Computed values

## perovskite GaYO3, Cr dopant on a Ga site
r2SCAN with HSE06 band edges results
remark: Its formation energy is below zero at every Fermi level, so either the crystal takes up this defect in bulk, or a competing phase that would limit it isn't listed
transition level above valence band (0/-1): 5.63 eV
transition level below conduction band (0/-1): 0.19 eV

## tetragonal barium titanium oxide (space group P4mm, no. 99), O self-interstitial
DD-RSH-CAM results
remark: By its imaginary polar vibration the perfect crystal would distort at 0 K, and these numbers are for the undistorted form
transition level above valence band (+2/+1): 0.41 eV
transition level below conduction band (+2/+1): 3.93 eV
transition level above valence band (+1/0): 1.31 eV
transition level below conduction band (+1/0): 3.03 eV
transition level above valence band (0/-2): 3.23 eV
transition level below conduction band (0/-2): 1.11 eV

## Zn2TeSe (space group I-42d, no. 122), Te-on-Zn antisite
r2SCAN+rVV10 with HSE06 band edges results
transition level above valence band (-1/-2): 1.79 eV
transition level below conduction band (-1/-2): 0.49 eV

## calcium difluoride (space group Fm-3m, no. 225), Na–Y defect pair (Na_{Ca}–Y_{Ca})
PBE0 results
transition level above valence band (+1/0): 1.24 eV

## Al2Ag2TeSe3 (space group C2, no. 5), H interstitial
HSE06 results
transition level above valence band (+1/-1): 1.24 eV
transition level below conduction band (+1/-1): 0.95 eV

## gallium(III) arsenide, Bi dopant on a Ga site
r2SCAN with HSE06 band edges results
remark: further charges may be stable
transition level above valence band (+2/+1): 0.22 eV
transition level below conduction band (+2/+1): 1.13 eV
transition level above valence band (+1/0): 0.74 eV
transition level below conduction band (+1/0): 0.61 eV

## P2O5 (space group Fdd2), N on O's site, site 16b at 0.07 0.36 0.47
HSE06 results
transition level above valence band (0/-1): 2.50 eV
transition level below conduction band (0/-1): 5.12 eV

## distorted antiperovskite Ca3AsN, C dopant on a N site
r2SCAN with HSE06 band edges results
transition level above valence band (0/-1): 0.91 eV
transition level below conduction band (0/-1): 0.79 eV

## YPS (space group Pnma, no. 62), Br dopant on a S site, 4c (0.49, 0.25, 0.69)
DD-RSH-CAM results
transition level above valence band (+1/0): 0.85 eV
transition level below conduction band (+1/0): 0.01 eV

## hafnium oxysulfide (space group P2_13, no. 198), Cl dopant on an O site
r2SCAN with HSE06 band edges results
transition level above valence band (+1/0): 3.73 eV
transition level below conduction band (+1/0): 0.28 eV

## zinc(II) oxide, N interstitial
r2SCAN with HSE06 band edges results
remark: further charges may be stable
transition level above valence band (+3/+1): 0.13 eV
transition level below conduction band (+3/+1): 2.40 eV
transition level above valence band (+1/0): 1.97 eV
transition level below conduction band (+1/0): 0.56 eV

## Ru2Ge3 (space group Pbcn), As on Ge's site, site 8d at 0.07 0.22 0.96
r2SCAN with HSE06 band edges results
transition level above valence band (+1/0): 0.86 eV
transition level below conduction band (+1/0): 0.01 eV

## Zn3MgO4 (space group Pmn2_1, no. 31), Cl dopant on an O site, Wyckoff position 2a (0, 0.17, 0.62)
HSE06 results
transition level above valence band (+1/0): 3.15 eV
transition level below conduction band (+1/0): 0.06 eV

## MgBi2S4 (space group C2/m, no. 12), Bi-site vacancy, Wyckoff 4i, at 0.35 0 0.14 in direct coordinates
r2SCAN with HSE06 band edges results
transition level above valence band (+1/-1): 0.85 eV
transition level below conduction band (+1/-1): 1.48 eV
transition level above valence band (-1/-3): 0.95 eV
transition level below conduction band (-1/-3): 1.38 eV

## HgCu2SiTe3Se (space group Cm, no. 8), Al dopant on a Si site
HSE06 results
transition level above valence band (0/-1): 0.02 eV
transition level below conduction band (0/-1): 0.68 eV

## PtMgSr3O6 (space group R-3c, no. 167), F dopant on an O site
HSE06 results
transition level above valence band (+1/0): 2.16 eV
transition level below conduction band (+1/0): 2.33 eV
transition level above valence band (0/-1): 2.51 eV
transition level below conduction band (0/-1): 1.98 eV

## MgAg2SiSe3S (space group Cm, no. 8), H interstitial
r2SCAN with HSE06 band edges results
transition level above valence band (+1/-1): 1.10 eV
transition level below conduction band (+1/-1): 0.80 eV

## Hf3N4 (space group C2/m), O on N's site, site 4i at 0.15 0 0.34
DD-RSH-CAM results
remark: further charges may be stable
transition level above valence band (+1/0): 1.99 eV
transition level below conduction band (+1/0): 0.00 eV

## BaSi7P10 (space group P1, no. 1), Mn dopant on a Si site, Wyckoff position 1a (0.41, 0.3, 0.74)
HSE06 results
transition level above valence band (+2/0): 0.39 eV
transition level below conduction band (+2/0): 0.99 eV
transition level above valence band (0/-1): 0.44 eV
transition level below conduction band (0/-1): 0.94 eV
transition level above valence band (-1/-2): 1.19 eV
transition level below conduction band (-1/-2): 0.19 eV

## Hf2ON2 (space group I4/mmm, no. 139), N-site vacancy
HSE06 results
remark: further charges may be stable
transition level above valence band (+3/+2): 0.60 eV
transition level below conduction band (+3/+2): 2.42 eV
transition level above valence band (+2/+1): 1.17 eV
transition level below conduction band (+2/+1): 1.85 eV
transition level above valence band (+1/0): 2.99 eV
transition level below conduction band (+1/0): 0.04 eV

## In2AsP (space group P-4m2), C on P's site
HSE06 results
transition level above valence band (0/-1): 0.02 eV
transition level below conduction band (0/-1): 0.86 eV

## BiLuO3 (space group Pnma, no. 62), H interstitial
DD-RSH-CAM results
transition level above valence band (+1/-1): 3.06 eV
transition level below conduction band (+1/-1): 1.43 eV

## clinopyroxene MgCaGe2O6, F dopant on an O site, 8f site at (0.14, 0.26, 0.66)
r2SCAN with HSE06 band edges results
transition level above valence band (+1/-1): 4.07 eV
transition level below conduction band (+1/-1): 1.10 eV

## antiferrodistortive strontium titanium oxide, Ti-on-Sr antisite
r2SCAN with HSE06 band edges results
remark: further charges may be stable; By its imaginary polar vibration the perfect crystal would distort at 0 K, and these numbers are for the undistorted form
transition level above valence band (+2/+1): 2.74 eV

## Sn2BeMgP4 (space group I-4, no. 82), O dopant on a P site
HSE06 results
transition level above valence band (+1/0): 0.62 eV
transition level below conduction band (+1/0): 1.26 eV
transition level above valence band (0/-1): 0.91 eV
transition level below conduction band (0/-1): 0.97 eV

## spinel ZnIn2O4 (space group Fd-3m), interstitial H
r2SCAN with HSE06 band edges results
transition level above valence band (+1/0): 2.92 eV
transition level below conduction band (+1/0): 0.03 eV

## ZnInGaO4 (space group R3m), Be on In's site
DD-RSH-CAM results
transition level above valence band (+3/+2): 1.61 eV
transition level below conduction band (+3/+2): 2.86 eV
transition level above valence band (+2/+1): 1.97 eV
transition level below conduction band (+2/+1): 2.50 eV
transition level above valence band (+1/0): 2.15 eV
transition level below conduction band (+1/0): 2.32 eV

## V3Ba5O12F (space group P6_3/m, no. 176), H interstitial
HSE06 results
transition level above valence band (+1/-1): 3.89 eV
transition level below conduction band (+1/-1): 1.80 eV

## cesium fluoroborate (space group Pnma, no. 62), F-site vacancy, 4c (0.4, 0.25, 0.84)
r2SCAN with HSE06 band edges results
transition level above valence band (+1/0): 6.97 eV
transition level below conduction band (+1/0): 3.07 eV
transition level above valence band (0/-1): 8.93 eV
transition level below conduction band (0/-1): 1.11 eV

## Ta2O3(TeO3)2 (space group P21/c), N on O's site, site 4e at 0.28 0.07 0.91
r2SCAN with HSE06 band edges results
transition level above valence band (+3/+2): 1.75 eV
transition level below conduction band (+3/+2): 2.92 eV

## SrBa5O6 (space group C2/m, no. 12), K dopant on a Ba site, at (x, y, z) = (0, 0.34, 0), Wyckoff 4g
r2SCAN with HSE06 band edges results
remark: further charges may be stable
transition level above valence band (0/-1): 0.49 eV
transition level below conduction band (0/-1): 2.99 eV

## TiAs2O7 (space group C2/c), O vacancy, site 8f at 0.24 0.01 0.92
DD-RSH-CAM results
remark: further charges may be stable
transition level above valence band (+2/0): 3.52 eV
transition level below conduction band (+2/0): 2.92 eV